DFT results

RhNi2 in P-3m1 | PBE | volume of the unit cell 36.81 Å³ | number of formula units Z 1
monoclinic Ru4GeSi3 in Pm, No. 6 | PBE | volume of the unit cell 112.0 Å³ | number of formula units Z 1
tetragonal Pd2AuCu3 in P4/mmm, No. 123 | PBEsol | volume of the unit cell (Z = 1) 80.15 Å³
orthorhombic InRuIrSn in Imm2, No. 44 | PBEsol | volume of the unit cell (Z = 2) 131.6 Å³
tetragonal LiCd2AlTe4 in I-42m, No. 121 | HSE06 | volume of the unit cell 522.3 Å³ | number of atoms in the cell 16
orthorhombic BaNd2NiO5 in Immm, No. 71 | r²SCAN+U | volume of the unit cell (18 atoms) 267.7 Å³ | volume per atom 14.87 Å³
rhombohedral Ni2Cu2Al3 in R3m, No. 160 | r²SCAN | volume of the unit cell (hexagonal axes, Z = 3) 265.7 Å³
orthorhombic Na2TiN2 in Ibam, No. 72 | r²SCAN | volume of the unit cell 292.8 Å³ | number of atoms in the cell 20
orthorhombic TiRuSi in Pnma, No. 62 | TPSS | volume of the unit cell 171.9 Å³ | number of atoms in the cell 12
cubic ScHfZnAl in F-43m, No. 216 | r²SCAN | volume of the unit cell 294.2 Å³ | number of atoms in the cell 16 | volume per atom 18.39 Å³
Co4NiPd3Si4 in I-42m | PBEsol | volume of the unit cell (Z = 2) 301.9 Å³
rhombohedral CuAl4Si in R-3m, No. 166 | PET-OMat-S (machine-learned potential) | volume of the unit cell (hexagonal axes) 306.2 Å³ | number of formula units Z 3
orthorhombic TiSnO4 in P2_12_12_1, No. 19 | PBEsol | volume of the unit cell (Z = 4) 281.7 Å³ | volume per atom 11.74 Å³
rhombohedral PbCd3SeTe3 in R3m, No. 160 | PET-OMAD-S (machine-learned potential) | volume of the unit cell (hexagonal axes, Z = 3) 849.7 Å³
trigonal NbV5 in P-3m1, No. 164 | PET-MAD-S 1.6 (machine-learned potential) | volume of the unit cell 85.97 Å³ | number of atoms in the cell 6
Nd4NI3Cl2 in C2/m | r²SCAN+rVV10 | volume of the unit cell 604.6 Å³ | number of formula units Z 2
trigonal RbKGeF6 in P312, No. 149 | PBEsol | volume of the unit cell 171.9 Å³ | number of formula units Z 1
B2 PdAl in Pm-3m, No. 221 | AM05 | volume of the unit cell (Z = 1) 28.13 Å³
rhombohedral SrHf2ZrN4 in R-3m, No. 166 | r²SCAN | volume of the unit cell (hexagonal axes, 24 atoms) 310.8 Å³ | volume per atom 12.95 Å³
monoclinic ZnGeS3 in Cm, No. 8 | r²SCAN+D4 | volume of the unit cell (Z = 2) 211.7 Å³ | volume per atom 21.17 Å³
Ta in Im-3m | PBEsol | volume of the unit cell 35.28 Å³ | number of atoms in the cell 2 | volume per atom 17.64 Å³
W2CuAl5 in P4/mmm | PBEsol | volume of the unit cell (8 atoms) 115.3 Å³
Mo2AlC MAX phase | HSE06 | volume of the unit cell (8 atoms) 104.2 Å³ | volume per atom 13.02 Å³
monoclinic LiScNbS4 in P2/m, No. 10 | SevenNet-l3i5 (machine-learned potential) | volume of the unit cell (7 atoms) 136.8 Å³ | volume per atom 19.54 Å³
Sr6In5Ga in Cmmm | r²SCAN | volume of the unit cell 784.3 Å³ | number of formula units Z 2 | volume per atom 32.68 Å³
rhombohedral HInO2 in R3m, No. 160 | PBEsol | volume of the unit cell (hexagonal axes, Z = 3) 130.0 Å³
delafossite cuprous chromite | PBE | volume of the unit cell (hexagonal axes) 132.4 Å³ | number of formula units Z 3 | volume per atom 11.03 Å³
rhombohedral RhCu3Al3 in R3m, No. 160 | HISS | volume of the unit cell (hexagonal axes) 283.8 Å³ | number of atoms in the cell 21
tetragonal In3GaAs2Bi2 in P-4m2, No. 115 | MACE-MPA-0+D3(BJ) (machine-learned potential) | volume of the unit cell 253.3 Å³ | number of formula units Z 1 | volume per atom 31.66 Å³
rhombohedral HfHgS2 in R-3m, No. 166 | PBEsol | volume of the unit cell (hexagonal axes, Z = 3) 305.1 Å³
ZnTe in F-43m | LAK | volume of the unit cell (8 atoms) 240.2 Å³
BiMoO4F in P21/c | r²SCAN | volume of the unit cell 424.2 Å³ | number of atoms in the cell 28